Calculated properties

## C12H34B12N4 (P-1, triclinic)
r2SCAN+rVV10 results
electron occupation of the 2p subshell per carbon atom: 2.9
mean energy of the filled carbon 2p states measured from the valence band edge: -4.82 eV
electron occupation of the 1s subshell per hydrogen atom: 0.8
mean energy of the filled hydrogen 1s states measured from the valence band edge: -3.99 eV
electron occupation of the 2p subshell per boron atom: 2.4
mean energy of the filled boron 2p states measured from the valence band edge: -1.97 eV

## Ba2Pd4GaGe3 (P-4m2)
r²SCAN results
electron occupation of the 5p subshell per barium atom: 5.9
barium 5p band centre (filled states only, Fermi level at zero): -13.27 eV
electron occupation of the 4d subshell per palladium atom: 9.3
palladium 4d band centre (filled states only, Fermi level at zero): -3.32 eV
electron occupation of the 4s subshell per gallium atom: 1.4
gallium 4s band centre (filled states only, Fermi level at zero): -6.03 eV

## K2AgVSe4 (Fddd)
r2SCAN+rVV10 results
electron occupation of the 4p subshell per selenium atom: 4.7
mean energy of the filled selenium 4p states measured from the valence band edge: -2.16 eV

## Sc2Hf3Co2 (C2/m, monoclinic)
r²SCAN results
electron occupation of the 3d subshell per scandium atom: 1.8
scandium 3d band centre (filled states only, Fermi level at zero): -1.44 eV
electron occupation of the 5d subshell per hafnium atom: 3.1
hafnium 5d band centre (filled states only, Fermi level at zero): -1.96 eV
electron occupation of the 3d subshell per cobalt atom: 7.8
cobalt 3d band centre (filled states only, Fermi level at zero): -2.26 eV

## Sc7Si2Te2 (Imm2, orthorhombic)
r²SCAN results
electron occupation of the 3d subshell per scandium atom: 1.9
scandium 3d band centre (filled states only, Fermi level at zero): -1.54 eV
electron occupation of the 3p subshell per silicon atom: 3.4
silicon 3p band centre (filled states only, Fermi level at zero): -2.46 eV
electron occupation of the 5s subshell per tellurium atom: 1.7
tellurium 5s band centre (filled states only, Fermi level at zero): -12.67 eV

## CrHf3S8 (R-3m, rhombohedral)
r2SCAN+rVV10 results
electron occupation of the 3d subshell per chromium atom: 4.7
chromium 3d band centre (filled states only, Fermi level at zero): -1.90 eV
electron occupation of the 5d subshell per hafnium atom: 2.6
electron occupation of the 3p subshell per sulfur atom: 4.5
sulfur 3p band centre (filled states only, Fermi level at zero): -2.32 eV

## Mg4Ru2GeSi (P-6m2, hexagonal)
r²SCAN results
electron occupation of the 3p subshell per silicon atom: 3.3
silicon 3p band centre (filled states only, Fermi level at zero): -3.32 eV

## BaBiO(AsO4) (C2/m, monoclinic)
r²SCAN results
electron occupation of the 4s subshell per arsenic atom: 0.5
mean energy of the filled arsenic 4s states measured from the valence band edge: -7.90 eV
electron occupation of the 4p subshell per arsenic atom: 1.2
mean energy of the filled arsenic 4p states measured from the valence band edge: -4.34 eV
electron occupation of the 2p subshell per oxygen atom: 5.1
mean energy of the filled oxygen 2p states measured from the valence band edge: -1.98 eV

## K2TlNpCl6 (P2_1/c, monoclinic)
r2SCAN+U results
electron occupation of the 5f subshell per neptunium atom: 4.2
mean energy of the filled neptunium 5f states measured from the valence band edge: -0.31 eV
electron occupation of the 3p subshell per chlorine atom: 5.5
mean energy of the filled chlorine 3p states measured from the valence band edge: -3.15 eV

## HfZrSbP (P-3m1, trigonal)
r²SCAN results
electron occupation of the 5d subshell per hafnium atom: 3.2
hafnium 5d band centre (filled states only, Fermi level at zero): -3.07 eV
electron occupation of the 4d subshell per zirconium atom: 3.2
zirconium 4d band centre (filled states only, Fermi level at zero): -2.78 eV
electron occupation of the 5s subshell per antimony atom: 1.5
antimony 5s band centre (filled states only, Fermi level at zero): -9.82 eV

## Ca3Pb (Pm-3m, cubic)
r²SCAN results
electron occupation of the 6s subshell per lead atom: 1.8
lead 6s band centre (filled states only, Fermi level at zero): -8.01 eV
electron occupation of the 6p subshell per lead atom: 4.5
lead 6p band centre (filled states only, Fermi level at zero): -1.19 eV

## K2UPuN4 (P2/m)
r²SCAN results
electron occupation of the 3p subshell per potassium atom: 6.0
mean energy of the filled potassium 3p states measured from the valence band edge: -14.68 eV
electron occupation of the 6d subshell per uranium atom: 1.9
mean energy of the filled uranium 6d states measured from the valence band edge: -3.10 eV
electron occupation of the 5f subshell per uranium atom: 2.6
mean energy of the filled uranium 5f states measured from the valence band edge: -1.83 eV